Computed values

Compound & Space group & Functional & Result \\
\hline
YIrBN & P4/nmm & r2SCAN & Bader volume averaged over Y sites 13.5 Å3; Bader volume averaged over Ir sites 17.5 Å3; Bader volume averaged over B sites 4.9 Å3; Bader volume averaged over N sites 15.8 Å3 \\
Pt7Pd6Y4 & Im-3m, no. 229 & r2SCAN & Bader volume averaged over Y sites 13.9 Å3; Bader volume averaged over Pd sites 18.1 Å3; Bader volume averaged over Pt sites 20.0 Å3 \\